Formula	Symmetry	Functional	Result
F$_5$K$_2$Na$_3$	I4/mmm	DFT (r2SCAN)	cell volume V 303.4 Å³; number of formula units Z 2
AgIn	R$\bar{3}$m	DFT (r2SCAN)	unit cell volume (hexagonal axes, 6 atoms) 124.4 Å³; volume per atom 20.74 Å³